DFT results

Rb2AsBr5 (I4mm, tetragonal) by r²SCAN+rVV10 → distance to the next valence band 0.48 eV
LiHfNiAl (F-43m, cubic) by r²SCAN → distance to the next valence band 0.37 eV
In3SeCl7 (P3m1, trigonal) by r²SCAN+rVV10 → distance to the next valence band 0.00 eV
Ba6Si2HBr3 (C2/m, monoclinic) by r²SCAN+rVV10 → distance to the next valence band 0.23 eV